At the DFT-r2SCAN level, tetragonal Y2AuO4 (I4/mmm, tetragonal) shows an energy above the convex hull of 234 meV per atom, a crystal binding energy relative to isolated atoms of 5.92 eV per atom, a density of states at the Fermi level of 0.06 per eV per atom, a Sommerfeld constant without mass enhancement of 0.91 mJ/(mol K²), a ρ of 7.68 g/cm^3 and a DFT+SOC formation energy of -2.631 eV per atom.

According to r²SCAN+U, BaLaTi2O5 (P4/mmm) has an energy above the convex hull of 32 meV per atom, a density of states at the Fermi level of 0.29 per eV per atom, a Sommerfeld constant without mass enhancement of 6.12 mJ/(mol K²) and a ρ of 6.13 g/cm^3.

According to DFT-r2SCAN, orthorhombic ZrRuRhPt (Pmmm, orthorhombic) has an energy above the convex hull of 58 meV per atom, a crystal binding energy relative to isolated atoms of 6.49 eV per atom, a density of states at the Fermi level of 0.87 per eV per atom, a Sommerfeld constant without mass enhancement of 8.16 mJ/(mol K²), a ρ of 13.15 g/cm^3 and a DFT+SOC formation energy of -0.707 eV per atom.

According to DFT-r2SCAN, hexagonal Ca3Rh2In3 (P-62m, hexagonal) has an energy above the convex hull of 108 meV per atom, a crystal binding energy relative to isolated atoms of 3.54 eV per atom, a density of states at the Fermi level of 0.57 per eV per atom, a Sommerfeld constant without mass enhancement of 10.80 mJ/(mol K²) and a ρ of 5.72 g/cm^3.

According to DFT-r2SCAN, orthorhombic Sc5NiPd2 (Pbam, orthorhombic) has an energy above the convex hull of 50 meV per atom, a crystal binding energy relative to isolated atoms of 4.69 eV per atom, a density of states at the Fermi level of 0.83 per eV per atom, a Sommerfeld constant without mass enhancement of 15.60 mJ/(mol K²) and a ρ of 5.39 g/cm^3.

According to DFT-r2SCAN, Sr2TlSi2 (Cmmm) has an energy above the convex hull of 15 meV per atom, a crystal binding energy relative to isolated atoms of 3.47 eV per atom, a density of states at the Fermi level of 0.40 per eV per atom, a Sommerfeld constant without mass enhancement of 4.70 mJ/(mol K²), a ρ of 5.16 g/cm^3 and a DFT+SOC formation energy of -0.477 eV per atom.

Experimentally, Mo2N (cubic, Fm-3m) has a density of 9.46 g/cm³ (298 K). According to DFT-r2SCAN, hexagonal Mo2N (P6_3/mmc, hexagonal) has an energy above the convex hull of 19 meV per atom, a crystal binding energy relative to isolated atoms of 5.69 eV per atom, a density of states at the Fermi level of 0.80 per eV per atom, a Sommerfeld constant without mass enhancement of 5.70 mJ/(mol K²) and a ρ of 9.48 g/cm^3.

According to r²SCAN+rVV10, monoclinic Ag4Cl6F (C2, monoclinic) has an energy above the convex hull of 56 meV per atom, a crystal binding energy relative to isolated atoms of 2.61 eV per atom, a density of states at the Fermi level of 0.52 per eV per atom, a Sommerfeld constant without mass enhancement of 13.4 mJ/(mol K²) and a ρ of 4.30 g/cm^3.

According to DFT-r2SCAN, tetragonal PrGdOs2P2O2 (P4mm, tetragonal) (remark: 4f levels left out) has an energy above the convex hull of 1 meV per atom, a density of states at the Fermi level of 0.19 per eV per atom, a Sommerfeld constant without mass enhancement of 3.52 mJ/(mol K²), a ρ of 9.66 g/cm^3 and a total magnetic moment without the Pr 4f contribution of 0.00 μB per formula unit.

At the DFT-r2SCAN level, monoclinic Rh2Pt5Cu2 (C2/m, monoclinic) shows an energy above the convex hull of 63 meV per atom, a crystal binding energy relative to isolated atoms of 5.28 eV per atom, a density of states at the Fermi level of 1.17 per eV per atom, a Sommerfeld constant without mass enhancement of 24.93 mJ/(mol K²), a ρ of 16.99 g/cm^3 and a DFT+SOC formation energy of -0.052 eV per atom.

At the r²SCAN+U level, NiAu2GaO4 (P-3m1) shows an energy above the convex hull of 3 meV per atom, a density of states at the Fermi level of 0.33 per eV per atom, a Sommerfeld constant without mass enhancement of 6.24 mJ/(mol K²), a ρ of 10.32 g/cm^3 and a DFT+SOC formation energy of -1.093 eV per atom.

According to DFT-r2SCAN, cubic La4CoZn (F-43m, cubic) has an energy above the convex hull of 41 meV per atom, a crystal binding energy relative to isolated atoms of 3.76 eV per atom, a density of states at the Fermi level of 0.84 per eV per atom, a Sommerfeld constant without mass enhancement of 11.82 mJ/(mol K²) and a ρ of 6.81 g/cm^3.

At the r²SCAN+U level, triclinic CuMn(PO4)2 (P1, triclinic) shows an energy above the convex hull of 66 meV per atom, a density of states at the Fermi level of 0.13 per eV per atom, a Sommerfeld constant without mass enhancement of 3.7 mJ/(mol K²) and a ρ of 3.69 g/cm^3.

At the DFT-r2SCAN level, tetragonal Pd5TlAs (P4/mmm, tetragonal) shows an energy above the convex hull of 0.0 meV per atom, a crystal binding energy relative to isolated atoms of 4.01 eV per atom, a density of states at the Fermi level of 0.15 per eV per atom, a Sommerfeld constant without mass enhancement of 2.52 mJ/(mol K²), a ρ of 11.66 g/cm^3 and a DFT+SOC formation energy of -0.376 eV per atom.

At the DFT-r2SCAN level, ScTi (Pbcm) shows an energy above the convex hull of 46 meV per atom, a crystal binding energy relative to isolated atoms of 4.31 eV per atom, a density of states at the Fermi level of 0.27 per eV per atom, a Sommerfeld constant without mass enhancement of 1.28 mJ/(mol K²) and a ρ of 3.59 g/cm^3.

At the DFT-r2SCAN level, Co5Ni4Pt4 (I4/m) shows an energy above the convex hull of 36 meV per atom, a crystal binding energy relative to isolated atoms of 5.08 eV per atom, a density of states at the Fermi level of 0.88 per eV per atom, a Sommerfeld constant without mass enhancement of 26.9 mJ/(mol K²), a ρ of 13.61 g/cm^3 and a DFT+SOC formation energy of -0.080 eV per atom.

At the DFT-r2SCAN level, tetragonal LaCu4As2 (P4_2/mnm, tetragonal) shows an energy above the convex hull of 85 meV per atom, a crystal binding energy relative to isolated atoms of 4.09 eV per atom, a density of states at the Fermi level of 0.27 per eV per atom, a Sommerfeld constant without mass enhancement of 4.48 mJ/(mol K²) and a ρ of 7.86 g/cm^3.

At the r²SCAN+rVV10 level, Fe2NbS3 (P21/m) shows an energy above the convex hull of 154 meV per atom, a crystal binding energy relative to isolated atoms of 5.01 eV per atom, a density of states at the Fermi level of 0.18 per eV per atom, a Sommerfeld constant without mass enhancement of 2.52 mJ/(mol K²) and a ρ of 4.54 g/cm^3.

At the DFT-r2SCAN level, tetragonal Ca2Pt4Zn3Ge (P-4m2, tetragonal) shows an energy above the convex hull of 50 meV per atom, a crystal binding energy relative to isolated atoms of 4.29 eV per atom, a density of states at the Fermi level of 0.34 per eV per atom, a Sommerfeld constant without mass enhancement of 8.0 mJ/(mol K²), a ρ of 10.12 g/cm^3 and a DFT+SOC formation energy of -0.746 eV per atom.

At the DFT-r2SCAN level, YMg2Cu4 (I4/mmm) shows an energy above the convex hull of 55 meV per atom, a crystal binding energy relative to isolated atoms of 3.44 eV per atom, a density of states at the Fermi level of 0.52 per eV per atom, a Sommerfeld constant without mass enhancement of 8.54 mJ/(mol K²) and a ρ of 5.70 g/cm^3.

At the DFT-r2SCAN level, orthorhombic Sc3PtSi3 (Pnma, orthorhombic) shows an energy above the convex hull of 0.0 meV per atom, a crystal binding energy relative to isolated atoms of 5.59 eV per atom, a density of states at the Fermi level of 0.54 per eV per atom, a Sommerfeld constant without mass enhancement of 8.96 mJ/(mol K²), a ρ of 5.71 g/cm^3 and a DFT+SOC formation energy of -1.053 eV per atom.

At the DFT-r2SCAN level, rhombohedral Sc4AgGa2Al (R-3m, rhombohedral) shows an energy above the convex hull of 52 meV per atom, a crystal binding energy relative to isolated atoms of 4.04 eV per atom, a density of states at the Fermi level of 0.70 per eV per atom, a Sommerfeld constant without mass enhancement of 13.28 mJ/(mol K²) and a ρ of 4.91 g/cm^3.

According to DFT-r2SCAN, orthorhombic ScCuGa2 (Cmcm, orthorhombic) has an energy above the convex hull of 0.0 meV per atom, a crystal binding energy relative to isolated atoms of 3.92 eV per atom, a density of states at the Fermi level of 0.38 per eV per atom, a Sommerfeld constant without mass enhancement of 3.56 mJ/(mol K²) and a ρ of 6.49 g/cm^3.

At the DFT-r2SCAN level, tetragonal Pd2Pt5Zn (I4/mmm, tetragonal) shows an energy above the convex hull of 0.0 meV per atom, a crystal binding energy relative to isolated atoms of 4.98 eV per atom, a density of states at the Fermi level of 0.83 per eV per atom, a Sommerfeld constant without mass enhancement of 15.68 mJ/(mol K²), a ρ of 17.45 g/cm^3 and a DFT+SOC formation energy of -0.207 eV per atom.

At the DFT-r2SCAN level, cubic Zr6Ni16Ga7 (Fm-3m, cubic) shows an energy above the convex hull of 0.0 meV per atom, a crystal binding energy relative to isolated atoms of 4.99 eV per atom, a density of states at the Fermi level of 0.75 per eV per atom, a Sommerfeld constant without mass enhancement of 51.6 mJ/(mol K²) and a ρ of 8.40 g/cm^3.

According to r²SCAN+rVV10, monoclinic MgBi (C2/m, monoclinic) has an energy above the convex hull of 108 meV per atom, a crystal binding energy relative to isolated atoms of 2.33 eV per atom, a density of states at the Fermi level of 0.29 per eV per atom, a Sommerfeld constant without mass enhancement of 1.38 mJ/(mol K²), a ρ of 7.20 g/cm^3 and a DFT+SOC formation energy of -0.143 eV per atom.

At the DFT-r2SCAN level, orthorhombic YSn (Pnma, orthorhombic) shows an energy above the convex hull of 13 meV per atom, a crystal binding energy relative to isolated atoms of 4.53 eV per atom, a density of states at the Fermi level of 0.44 per eV per atom, a Sommerfeld constant without mass enhancement of 2.08 mJ/(mol K²), a ρ of 6.26 g/cm^3 and a DFT+SOC formation energy of -0.841 eV per atom.

At the DFT-r2SCAN level, hexagonal SrAg2Al3 (P6/mmm, hexagonal) shows an energy above the convex hull of 0.0 meV per atom, a crystal binding energy relative to isolated atoms of 3.35 eV per atom, a density of states at the Fermi level of 0.26 per eV per atom, a Sommerfeld constant without mass enhancement of 3.66 mJ/(mol K²) and a ρ of 5.27 g/cm^3.

At the DFT-r2SCAN level, orthorhombic Ca6Zn2In (Immm, orthorhombic) shows an energy above the convex hull of 18 meV per atom, a crystal binding energy relative to isolated atoms of 2.25 eV per atom, a density of states at the Fermi level of 0.60 per eV per atom, a Sommerfeld constant without mass enhancement of 12.78 mJ/(mol K²) and a ρ of 2.85 g/cm^3.

According to DFT-r2SCAN, orthorhombic PdAg2Au4 (Cmmm, orthorhombic) has an energy above the convex hull of 68 meV per atom, a crystal binding energy relative to isolated atoms of 3.39 eV per atom, a density of states at the Fermi level of 0.32 per eV per atom, a Sommerfeld constant without mass enhancement of 5.32 mJ/(mol K²), a ρ of 15.19 g/cm^3 and a DFT+SOC formation energy of -0.032 eV per atom.

At the DFT-r2SCAN level, monoclinic Sc6PTe3S2 (C2/m, monoclinic) shows an energy above the convex hull of 38 meV per atom, a crystal binding energy relative to isolated atoms of 5.03 eV per atom, a density of states at the Fermi level of 0.41 per eV per atom, a Sommerfeld constant without mass enhancement of 11.5 mJ/(mol K²), a ρ of 4.81 g/cm^3 and a DFT+SOC formation energy of -1.669 eV per atom.

Experiment gives Cu10Sn3 (ζ-bronze, P63) a density of 8.95 g/cm³ (directly measured density). At the DFT-r2SCAN level, Cu10Sn3 (P63/m) shows an energy above the convex hull of 31 meV per atom, a crystal binding energy relative to isolated atoms of 3.72 eV per atom, a density of states at the Fermi level of 0.22 per eV per atom, a Sommerfeld constant without mass enhancement of 6.6 mJ/(mol K²), a ρ of 9.14 g/cm^3 and a DFT+SOC formation energy of 0.033 eV per atom.